[DFT-PBEsol] LaMnAl6 [P4/mmm]: DOS near E_F (about ±0.2 eV) = 0.526 states/eV per atom, spin polarization near E_F = -36.40 %, maximum spin magnetic moment on a single atom = 2.291 Bohr magnetons, MCA energy (positive for easy-axis anisotropy) = -0.038 meV/atom, K_MCA (> 0 for an easy axis) = -0.324 MJ/m³, local orbital moment on the most magnetic species = 0.030 Bohr magnetons
[DFT (r2SCAN)] Pt3Pd2W [Cmmm]: V_zz(W) = -2.46 ×10²¹ V/m², V_zz(Pd) = -4.89 ×10²¹ V/m², η of the EFG at Pd = 0.58, absolute value of the nuclear quadrupole coupling constant of palladium = 78.0 MHz, maximum palladium nuclear quadrupole resonance (NQR) frequency = 22.1 MHz
[hybrid DFT (HSE06)] SnGe2O6 [P42/mnm]: calculated band gap = 3.3 eV
[r2SCAN with HSE06 band edges] alpha-zinc diphosphide [P4_32_12], C on the P site, site 8b at 0.01 0.02 0.37: emission linewidth at 300 K for electron capture by the 0 charge state = 0.24 eV
[r2SCAN+rVV10 with HSE06 band edges] SiSeS [Cmmm], N on Se's site, in the growth that favours it most (remark: further charges may be stable): defect formation energy at mid-gap = 2.01 eV
[DFT (r2SCAN)] GaTi3C [C2/m]: interband imaginary permittivity ε″ at 0.5 eV = 49, interband imaginary permittivity ε″ at 0.75 eV = 30, interband imaginary permittivity ε″ at 1 eV = 23, interband imaginary permittivity ε″ at 1.25 eV = 19, interband imaginary permittivity ε″ at 1.5 eV = 18, interband imaginary permittivity ε″ at 2 eV = 17
[DFT (r2SCAN)] AlGa2Pt4Y [R-3m]: cell volume per atom = 17 Å^3/atom
[r2SCAN+rVV10] SnYOSe2 [P4/nmm]: daylight transmittance of a 10 nm film = 77 %, hyperbolic spectral bandwidth Δ(ħω) = 1.23 eV, average interband dielectric loss factor ε″ over the 800–2500 nm band = 0.33
[DFT (r2SCAN)] HfCu3Cs2F12 [R-3m]: energy above the convex hull = 1 meV/atom, atomization energy per atom = 4.44 eV atom⁻¹, theoretical density = 4.75 g/cm3, formation energy per atom including spin-orbit coupling = -2.774 eV atom⁻¹
[r2SCAN + spin-orbit coupling] Pd4Ni3Fe2 [C2/m]: spin part of the magnetisation = 0.99 T
[MACE-MPA-0 (machine-learned potential)] Al2CuNi [P-6m2]: wavenumber of the lowest-lying optical phonon at the Brillouin zone centre (negative if imaginary) = 108.8 cm^-1
[DFT (r2SCAN)] UMgSr2O6 [P2_1/c]: rigidity modulus = 57.5 GPa, E = 149 GPa, Poisson ratio (ν) = 0.29, theoretical density = 6.42 g/cm3, bulk modulus of elasticity = 120 GPa, universal anisotropy = 0.10
[DFT (r2SCAN)] EuVO8Se2 [P-1]: net magnetization = 0.5 Bohr magnetons per atom
[DFT (r2SCAN)] ordered Hg0.5Cd0.5P2 [Pc]: K_0 = 62 GPa
[DFT (r2SCAN)] Cu0.25Ag1.75ZnSiS4 [Pc], substitutionally disordered alloy: E_f = -0.6 eV atom⁻¹
[DFT (r2SCAN)] ZrAg2SeTe2 [Cmc2_1] (remark: doubtful): electron effective mass m* = 0.45 m_0